- Li$_2$B$_{10}$H$_{10}$ (P6$_4$22): r²SCAN shifted to the HSE06 gap direct absorption onset at α = 1 μm⁻¹ 6.10 eV, calculated excess of the optical onset over the energy gap 0.09 eV, direct absorption onset at α = 10 μm⁻¹ 6.19 eV, direct optical absorption coefficient α at λ = 589 nm 0.00 per μm, photovoltaic efficiency limit of a 0.5 μm film from direct optical transitions 0.0 %
- C$_8$H$_{17}$N$_5$O$_2$ (P-1): r²SCAN+rVV10 shifted to the HSE06 gap direct absorption onset at α = 1 μm⁻¹ 5.30 eV, calculated excess of the optical onset over the energy gap 0.07 eV, direct absorption onset at α = 10 μm⁻¹ 5.31 eV, direct optical absorption coefficient α at λ = 589 nm 0.00 per μm, photovoltaic efficiency limit of a 0.5 μm film from direct optical transitions 0.0 %
- Rb$_2$CeAs$_2$O$_6$ (P-3m1): r²SCAN shifted to the HSE06 gap direct absorption onset at α = 1 μm⁻¹ 3.06 eV, calculated excess of the optical onset over the energy gap 0.20 eV, direct absorption onset at α = 10 μm⁻¹ 3.24 eV, direct optical absorption coefficient α at λ = 589 nm 0.00 per μm, photovoltaic efficiency limit of a 0.5 μm film from direct optical transitions 3.7 %
- RaCoTeO$_6$ (C2): r²SCAN+U shifted to the HSE06 gap direct absorption onset at α = 1 μm⁻¹ 3.17 eV, calculated excess of the optical onset over the energy gap 0.02 eV, direct absorption onset at α = 10 μm⁻¹ 3.47 eV, direct optical absorption coefficient α at λ = 589 nm 0.00 per μm, photovoltaic efficiency limit of a 0.5 μm film from direct optical transitions 2.9 %
- CsCoInF$_6$ (Imma): r²SCAN+U shifted to the HSE06 gap direct absorption onset at α = 1 μm⁻¹ 4.81 eV, calculated excess of the optical onset over the energy gap 1.09 eV, direct absorption onset at α = 10 μm⁻¹ 6.97 eV, direct optical absorption coefficient α at λ = 589 nm 0.00 per μm, photovoltaic efficiency limit of a 0.5 μm film from direct optical transitions 0.0 %
- CoFe$_2$Br$_8$ (C2/m): r²SCAN+U+rVV10 shifted to the HSE06 gap direct absorption onset at α = 1 μm⁻¹ 2.89 eV, calculated excess of the optical onset over the energy gap 0.08 eV, direct absorption onset at α = 10 μm⁻¹ 3.04 eV, direct optical absorption coefficient α at λ = 589 nm 0.00 per μm, photovoltaic efficiency limit of a 0.5 μm film from direct optical transitions 5.9 %
- CsVF$_6$ (R-3m): r²SCAN shifted to the HSE06 gap direct absorption onset at α = 1 μm⁻¹ 5.25 eV, calculated excess of the optical onset over the energy gap 0.15 eV, direct absorption onset at α = 10 μm⁻¹ 5.61 eV, direct optical absorption coefficient α at λ = 589 nm 0.00 per μm, photovoltaic efficiency limit of a 0.5 μm film from direct optical transitions 0.0 %
- Fr$_2$NbSCl$_5$ (I4mm): r²SCAN+rVV10 shifted to the HSE06 gap direct absorption onset at α = 1 μm⁻¹ 3.60 eV, calculated excess of the optical onset over the energy gap 0.55 eV, direct absorption onset at α = 10 μm⁻¹ 3.77 eV, direct optical absorption coefficient α at λ = 589 nm 0.00 per μm, photovoltaic efficiency limit of a 0.5 μm film from direct optical transitions 1.3 %
- CsKAgBr$_3$ (P2$_1$/m): r²SCAN+rVV10 shifted to the HSE06 gap direct absorption onset at α = 1 μm⁻¹ 3.91 eV, calculated excess of the optical onset over the energy gap 0.03 eV, direct absorption onset at α = 10 μm⁻¹ 4.23 eV, direct optical absorption coefficient α at λ = 589 nm 0.00 per μm, photovoltaic efficiency limit of a 0.5 μm film from direct optical transitions 0.1 %
- SrAgIrF$_6$ (P-31c): r²SCAN shifted to the HSE06 gap + spin-orbit coupling direct absorption onset at α = 1 μm⁻¹ 3.83 eV, calculated excess of the optical onset over the energy gap 0.38 eV, direct absorption onset at α = 10 μm⁻¹ 5.53 eV, direct optical absorption coefficient α at λ = 589 nm 0.00 per μm, photovoltaic efficiency limit of a 0.5 μm film from direct optical transitions 0.4 %
- Li$_2$BeBr$_4$ (I-42m): r²SCAN+rVV10 shifted to the HSE06 gap direct absorption onset at α = 1 μm⁻¹ 6.48 eV, calculated excess of the optical onset over the energy gap 0.09 eV, direct absorption onset at α = 10 μm⁻¹ 7.07 eV, direct optical absorption coefficient α at λ = 589 nm 0.00 per μm, photovoltaic efficiency limit of a 0.5 μm film from direct optical transitions 0.0 %
- Cs$_2$GeSe$_3$ (C2/m): r²SCAN+rVV10 shifted to the HSE06 gap direct absorption onset at α = 1 μm⁻¹ 2.95 eV, calculated excess of the optical onset over the energy gap 0.28 eV, direct absorption onset at α = 10 μm⁻¹ 3.45 eV, direct optical absorption coefficient α at λ = 589 nm 0.00 per μm, photovoltaic efficiency limit of a 0.5 μm film from direct optical transitions 5.0 %
- MnGa2F6 (C2/c): r²SCAN+U shifted to the HSE06 gap direct absorption onset at α = 1 μm⁻¹ 5.50 eV, calculated excess of the optical onset over the energy gap 0.12 eV, direct absorption onset at α = 10 μm⁻¹ 5.97 eV, direct optical absorption coefficient α at λ = 589 nm 0.00 per μm, photovoltaic efficiency limit of a 0.5 μm film from direct optical transitions 0.0 %
- Cs$_4$Rb$_3$KH$_8$ (R-3m): r²SCAN+rVV10 shifted to the HSE06 gap direct absorption onset at α = 1 μm⁻¹ 3.45 eV, calculated excess of the optical onset over the energy gap 0.12 eV, direct absorption onset at α = 10 μm⁻¹ 3.97 eV, direct optical absorption coefficient α at λ = 589 nm 0.00 per μm, photovoltaic efficiency limit of a 0.5 μm film from direct optical transitions 1.5 %
- RbCoF$_4$ (P-1): r²SCAN+U shifted to the HSE06 gap direct absorption onset at α = 1 μm⁻¹ 4.15 eV, calculated excess of the optical onset over the energy gap 0.01 eV, direct absorption onset at α = 10 μm⁻¹ 4.81 eV, direct optical absorption coefficient α at λ = 589 nm 0.00 per μm, photovoltaic efficiency limit of a 0.5 μm film from direct optical transitions 0.0 %
- K$_2$Co(SeO$_4$)$_2$·2H$_2$O (P-1): r²SCAN+U shifted to the HSE06 gap direct absorption onset at α = 1 μm⁻¹ 5.31 eV, calculated excess of the optical onset over the energy gap 0.69 eV, direct absorption onset at α = 10 μm⁻¹ 5.85 eV, direct optical absorption coefficient α at λ = 589 nm 0.00 per μm, photovoltaic efficiency limit of a 0.5 μm film from direct optical transitions 0.0 %
- GdO(NO$_3$) (Aem2): r²SCAN+rVV10 shifted to the HSE06 gap direct absorption onset at α = 1 μm⁻¹ 5.08 eV, calculated excess of the optical onset over the energy gap 0.37 eV, direct absorption onset at α = 10 μm⁻¹ 5.58 eV, direct optical absorption coefficient α at λ = 589 nm 0.00 per μm, photovoltaic efficiency limit of a 0.5 μm film from direct optical transitions 0.0 %
- Cu2V2O7 (C2/m): r²SCAN shifted to the HSE06 gap direct absorption onset at α = 1 μm⁻¹ 3.53 eV, calculated excess of the optical onset over the energy gap 0.10 eV, direct absorption onset at α = 10 μm⁻¹ 3.55 eV, direct optical absorption coefficient α at λ = 589 nm 0.00 per μm, photovoltaic efficiency limit of a 0.5 μm film from direct optical transitions 1.1 %
- BaLuIO$_6$ (P312): r²SCAN shifted to the HSE06 gap direct absorption onset at α = 1 μm⁻¹ 4.85 eV, calculated excess of the optical onset over the energy gap 0.68 eV, direct absorption onset at α = 10 μm⁻¹ 5.37 eV, direct optical absorption coefficient α at λ = 589 nm 0.00 per μm, photovoltaic efficiency limit of a 0.5 μm film from direct optical transitions 0.0 %
- brannerite-type ThTi$_2$O$_6$: r²SCAN shifted to the HSE06 gap direct absorption onset at α = 1 μm⁻¹ 4.96 eV, calculated excess of the optical onset over the energy gap 0.28 eV, direct absorption onset at α = 10 μm⁻¹ 5.01 eV, direct optical absorption coefficient α at λ = 589 nm 0.00 per μm, photovoltaic efficiency limit of a 0.5 μm film from direct optical transitions 0.0 %
- Ba2Cr2Ti4O13 (C2/m): r²SCAN+U shifted to the HSE06 gap direct absorption onset at α = 1 μm⁻¹ 3.96 eV, calculated excess of the optical onset over the energy gap 0.32 eV, direct absorption onset at α = 10 μm⁻¹ 4.39 eV, direct optical absorption coefficient α at λ = 589 nm 0.00 per μm, photovoltaic efficiency limit of a 0.5 μm film from direct optical transitions 0.2 %
- Fr$_6$NiSi$_2$O$_8$ (P-1): r²SCAN+U shifted to the HSE06 gap direct absorption onset at α = 1 μm⁻¹ 4.11 eV, calculated excess of the optical onset over the energy gap 0.57 eV, direct absorption onset at α = 10 μm⁻¹ 5.07 eV, direct optical absorption coefficient α at λ = 589 nm 0.00 per μm, photovoltaic efficiency limit of a 0.5 μm film from direct optical transitions 0.1 %
- CsCrV$_2$O$_7$ (P2/c): r²SCAN+U shifted to the HSE06 gap direct absorption onset at α = 1 μm⁻¹ 3.39 eV, calculated excess of the optical onset over the energy gap 0.26 eV, direct absorption onset at α = 10 μm⁻¹ 3.50 eV, direct optical absorption coefficient α at λ = 589 nm 0.00 per μm, photovoltaic efficiency limit of a 0.5 μm film from direct optical transitions 1.7 %
- C20H12FeN8Pd (P-1): r²SCAN+rVV10 shifted to the HSE06 gap direct absorption onset at α = 1 μm⁻¹ 2.95 eV, calculated excess of the optical onset over the energy gap 0.07 eV, direct absorption onset at α = 10 μm⁻¹ 3.07 eV, direct optical absorption coefficient α at λ = 589 nm 0.00 per μm, photovoltaic efficiency limit of a 0.5 μm film from direct optical transitions 5.1 %
- Rb$_2$Fe$_4$O$_7$ (P-31m): r²SCAN+U shifted to the HSE06 gap direct absorption onset at α = 1 μm⁻¹ 3.79 eV, calculated excess of the optical onset over the energy gap 0.50 eV, direct absorption onset at α = 10 μm⁻¹ 3.88 eV, direct optical absorption coefficient α at λ = 589 nm 0.00 per μm, photovoltaic efficiency limit of a 0.5 μm film from direct optical transitions 0.3 %
- LaAtBr$_2$ (P2$_1$/m): r²SCAN+rVV10 shifted to the HSE06 gap direct absorption onset at α = 1 μm⁻¹ 3.63 eV, calculated excess of the optical onset over the energy gap 0.18 eV, direct absorption onset at α = 10 μm⁻¹ 3.84 eV, direct optical absorption coefficient α at λ = 589 nm 0.00 per μm, photovoltaic efficiency limit of a 0.5 μm film from direct optical transitions 0.8 %
- Na3Ca2UO6 (C2/m): r²SCAN+U shifted to the HSE06 gap direct absorption onset at α = 1 μm⁻¹ 4.15 eV, calculated excess of the optical onset over the energy gap 0.10 eV, direct absorption onset at α = 10 μm⁻¹ 5.84 eV, direct optical absorption coefficient α at λ = 589 nm 0.00 per μm, photovoltaic efficiency limit of a 0.5 μm film from direct optical transitions 0.0 %
- K$_2$Mg$_2$TeO$_6$ (C2/m): r²SCAN shifted to the HSE06 gap direct absorption onset at α = 1 μm⁻¹ 5.55 eV, calculated excess of the optical onset over the energy gap 0.58 eV, direct absorption onset at α = 10 μm⁻¹ 5.84 eV, direct optical absorption coefficient α at λ = 589 nm 0.00 per μm, photovoltaic efficiency limit of a 0.5 μm film from direct optical transitions 0.0 %
- Rb2SbCl3F2 (P-1): r²SCAN+rVV10 shifted to the HSE06 gap direct absorption onset at α = 1 μm⁻¹ 4.32 eV, calculated excess of the optical onset over the energy gap 0.58 eV, direct absorption onset at α = 10 μm⁻¹ 4.39 eV, direct optical absorption coefficient α at λ = 589 nm 0.00 per μm, photovoltaic efficiency limit of a 0.5 μm film from direct optical transitions 0.0 %
- KCmMo$_2$O$_8$ (I-4): r²SCAN shifted to the HSE06 gap direct absorption onset at α = 1 μm⁻¹ 4.94 eV, calculated excess of the optical onset over the energy gap 0.21 eV, direct absorption onset at α = 10 μm⁻¹ 5.20 eV, direct optical absorption coefficient α at λ = 589 nm 0.00 per μm, photovoltaic efficiency limit of a 0.5 μm film from direct optical transitions 0.0 %
- VO (Pmmn): r²SCAN+U shifted to the HSE06 gap direct absorption onset at α = 1 μm⁻¹ 3.78 eV, calculated excess of the optical onset over the energy gap 0.63 eV, direct absorption onset at α = 10 μm⁻¹ 4.31 eV, direct optical absorption coefficient α at λ = 589 nm 0.00 per μm, photovoltaic efficiency limit of a 0.5 μm film from direct optical transitions 0.3 %
- YSb$_3$O$_9$ (Cmcm): r²SCAN shifted to the HSE06 gap direct absorption onset at α = 1 μm⁻¹ 4.40 eV, calculated excess of the optical onset over the energy gap 0.86 eV, direct absorption onset at α = 10 μm⁻¹ 5.13 eV, direct optical absorption coefficient α at λ = 589 nm 0.00 per μm, photovoltaic efficiency limit of a 0.5 μm film from direct optical transitions 0.0 %